DFT results

formula & space group & theory & remark & result \\
\hline
trigonal SrFeIrSe$_{6}$ & P312, #149 & DFT (LDA) & doubtful & volume of the unit cell (Z = 1) 192.4 Å³ \\
orthorhombic ZrGeTe$_{4}$ & Cmc2$_{1}$, #36 & vdW-DF-cx & - & unit-cell volume 688.3 Å³; number of formula units Z 4; volume per atom 28.68 Å³ \\